With r²SCAN, we obtain for tetragonal Sc₅Ni₂Bi (space group I4/mcm) (remark: the magnetic order is undecided) a total spin moment of 1.1 μB/formula unit.
Calculations on orthorhombic CoAlB (space group Pmmm) with r²SCAN (remark: the magnetic order is undecided) yield a total spin moment per formula unit of 0.68 μB.
Calculations on LuOCl (space group Pmmn) with HSE06 yield a magnetic moment of 0.00 μB/formula unit.
Calculations on rhombohedral CdRhF₆ (space group R-3) with LDA yield a magnetic moment per formula unit of 0.97 μB.